When CuCo2As2O8 [#2] is calculated with r2SCAN+U, the average Bader volume per Cu atom is 11.4 Å3, the average Bader volume per Co atom is 10.4 Å3, the average Bader volume per As atom is 7.3 Å3 and the average Bader volume per O atom is 13.7 Å3.
When PdSrBaO3 [#12] is calculated with r2SCAN + SOC (remark: The undoped crystal's own electrons and holes change the coefficient by 10 μV/K or more up to 10¹⁹ per cm³ at 600 K and up to 10²⁰ at 900 K, and the second set's often at heavier doping and lower temperature too. Those values, of which some even have their sign reversed, hang on the gap, and on giving electrons and holes the same relaxation time. r2SCAN usually makes a gap too narrow. HSE06 gives these bands a gap of 2.01 eV), the Seebeck coeff. (intrinsic, 3rd most conductive direction, 300 K) is -939 μV/K, the Seebeck coeff. (intrinsic, 3rd most conductive direction, 600 K) is -479 μV/K and the Seebeck coeff. (intrinsic, 3rd most conductive direction, 900 K) is -274 μV/K.
When C11H16N2O2S [P-1] is calculated with r2SCAN+rVV10 shifted to the HSE06 gap, the n(589 nm) at 62° from the a axis is 1.62, the principal index of refraction at λ = 589 nm with vibration direction 24° from c is 1.79 and the n(589 nm) at 33° from the a axis is 1.86.
We ran r2SCAN+U on Ni2HgRb3F9 [#164] and found that its cell volume per atom is 15.0 Å³/atom.
When Sc2Te3 [#12] is calculated with r2SCAN+rVV10, the VB1–VB2 splitting is 0.00 eV.
When Ag4RuLa5 [#123] is calculated with DFT (r2SCAN), the local magnetic moment on Ru is 0.50 Bohr magnetons.
When the (110) surface of ZrAuGa [Pnma] (5.2 Å film) is calculated with DFT (PBEsol), the density of electronic states g(E) within roughly 0.2 eV on either side of the Fermi level is 0.581 states/eV per atom.
We ran r2SCAN+rVV10 and r2SCAN on CrO3 [#40] (remark: signs depend on the cell's orientation) and found that its piezoelectric tensor component e15 is -0.14 C/m², its piezoelectric tensor component e24 is 0.16 C/m², its piezoelectric tensor component e31 is 0.13 C/m², its piezoelectric tensor component e32 is 0.15 C/m² and its piezoelectric tensor component e33 is -0.23 C/m².
We ran mBJ+SOC on β-Li3N [P63/mmc] and found that its theoretical direct band gap is 3.813 eV.
We ran DFT (r2SCAN) on Ni2Ge [#129] and found that its absorption cross section per unit volume of a small sphere in water from 400 to 700 nm is 19 μm²/μm³ and its absorption cross section per unit volume of a small sphere in water from 700 to 1350 nm is 4.3 μm²/μm³.
We ran DFT (r2SCAN) on Co5RuTa2 [#65] and found that its unit-cell edge length a is 7.303 Å, its b-axis length is 7.322 Å and its lattice constant c is 3.649 Å.
When C17H15NO2S [#2] is calculated with r2SCAN+rVV10, the mean atoms-in-molecules (AIM) charge on C is 0.14 e, the mean atoms-in-molecules (AIM) charge on H is 0.09 e, the mean atoms-in-molecules (AIM) charge on O is -1.20 e, the mean atoms-in-molecules (AIM) charge on N is -1.35 e and the mean atoms-in-molecules (AIM) charge on S is 0.15 e.